At the DD-RSH-CAM, as a correction to r²SCAN+rVV10 level, the (1 1 0) facet of GaRbTe2 in I-42d shows a depth of the valence band maximum below the vacuum level from DD-RSH-CAM of 5.16 eV and a surface DD-RSH-CAM electron affinity of 2.57 eV.